Simulation summary

ordered Ga0.75Al0.25As (Pmm2, no. 25) / PBEsol / unit cell volume 182.0 Å³ / number of atoms in the cell 8
WSnO5 (Pmn21, no. 31) / SevenNet-l3i5 (machine-learned potential) / unit cell volume 204.8 Å³ / number of atoms in the cell 14
Al3In2CuO8 (Cm, no. 8) / LDA / conventional cell volume 301.0 Å³ / number of atoms in the cell 28 / volume per atom 10.75 Å³
SnHgNa2S2Te2 (Fmm2, no. 42) / PET-MAD-S 1.6 (machine-learned potential) / cell volume V 1037 Å³ / number of formula units Z 4
delafossite InCuO2 (R-3m, no. 166) / r2SCAN / volume of the conventional unit cell (hexagonal axes, Z = 3) 164.0 Å³ / volume per atom 13.67 Å³
Ni2PrC2 (Fddd, no. 70) / PBE / volume of the unit cell 488.0 Å³ / number of formula units Z 8
MnCoCs2F6 (I4/mmm, no. 139) / r²SCAN+rVV10 / unit cell volume (Z = 2) 305.4 Å³
Al3Co2 (P-3m1, no. 164) / HSE06 / conventional cell volume (Z = 1) 65.80 Å³
Ga2Te3 (I41md, no. 109) / r2SCAN / cell volume V 714.8 Å³ / number of atoms in the cell 20
AgNa3Cl6 (P21/c, no. 14) / r²SCAN+rVV10 / unit cell volume (Z = 2) 466.8 Å³
MnTlCs2Cl6 (R-3m, no. 166) / PBE+U / unit cell volume (hexagonal axes, 60 atoms) 1910 Å³ / volume per atom 31.83 Å³
PdCo2Si6 (P-3m1, no. 164) / r2SCAN / unit cell volume 121.7 Å³ / number of atoms in the cell 9